{"compound": "Ag2B2TeSe3", "space_group": "C2", "method": "GGA-PBEsol", "volume of the unit cell [Å³]": 313.4, "number of formula units Z": 2, "volume per atom [Å³]": 19.59}
{"compound": "LiMnO (lithium manganese oxide)", "space_group": "I4/mmm", "method": "GGA-PBE", "volume of the unit cell (24 atoms) [Å³]": 281.8}
{"compound": "pyrite-type lead dioxide", "method": "LDA", "volume of the unit cell [Å³]": 153.8, "number of atoms in the cell": 12}
{"compound": "La3BiAl4O12 (lanthanum bismuth aluminum oxide)", "space_group": "Im-3m", "method": "GGA-PBEsol", "volume of the unit cell (40 atoms) [Å³]": 427.6}
{"compound": "Hf2ZrSTe5", "space_group": "Cm", "method": "r2SCAN+D3(BJ)", "volume of the unit cell (Z = 2) [Å³]": 535.5}
{"compound": "ZrTiNi6", "space_group": "Cmmm", "method": "LDA", "volume of the unit cell [Å³]": 186.6, "number of atoms in the cell": 16, "volume per atom [Å³]": 11.66}
{"compound": "CrVS3", "space_group": "R3c", "method": "r2SCAN+rVV10", "volume of the unit cell (hexagonal axes, 30 atoms) [Å³]": 513.6, "volume per atom [Å³]": 17.12}
{"compound": "NaMo2O4", "space_group": "P-1", "method": "r2SCAN+rVV10", "volume of the unit cell (Z = 2) [Å³]": 165.8}
{"compound": "KNaCu6S4", "space_group": "Cm", "method": "r2SCAN+rVV10", "volume of the unit cell (24 atoms) [Å³]": 402.0}
{"compound": "KNiZnGa4", "space_group": "P4/mmm", "method": "r²SCAN", "volume of the unit cell (7 atoms) [Å³]": 139.1}
{"compound": "Hf2N2O", "space_group": "Cmc21", "method": "GGA-PBEsol", "volume of the unit cell [Å³]": 397.3, "number of atoms in the cell": 20, "volume per atom [Å³]": 19.87}
{"compound": "Ti3Ga intermetallic", "space_group": "Pm-3n", "method": "HISS", "volume of the unit cell [Å³]": 129.6, "number of atoms in the cell": 8, "volume per atom [Å³]": 16.21}